1. chenite (Pb4Cu(SO4)2(OH)6): r²SCAN+U ⟨μ_spin(Cu)⟩ including induced moments 1 μB
2. triclinic AgCdF6 [P-1]: r2SCAN (remark: Some of its fitted couplings may be false, so none of these values can be relied on) ⟨μ_spin(Ag)⟩ including induced moments 1 μB
3. cubic Ba2ScRuO6 [Fm-3m]: r2SCAN ⟨μ_spin(Ru)⟩ including induced moments 2.87 μB
4. CaCoSi2O6 [C2/c]: r²SCAN+U ⟨μ_spin(Co)⟩ including induced moments 3 μB
5. tetragonal Sc2Mg2Ti [I4/mmm]: r2SCAN (remark: The state that began with all its spins parallel has lost its moments, and lies 107 meV per spin above this order in r2SCAN, which is far less than parallel spins do in the model. So its spins don't follow the model, and none of these values can be relied on) ⟨μ_spin(Ti)⟩ including induced moments 1.24 μB
6. Y2Co2Al [Immm]: r2SCAN ⟨μ_spin(Co)⟩ including induced moments 1.13 μB
7. trigonal YPdTeO6 [P-31c]: r2SCAN ⟨μ_spin(Pd)⟩ including induced moments 1 μB
8. SrFeAl4 [Pmma]: r2SCAN ⟨μ_spin(Fe)⟩ including induced moments 1.47 μB
9. LiMnH4P4O14 [P-1]: r²SCAN+U+rVV10 ⟨μ_spin(Mn)⟩ including induced moments 4 μB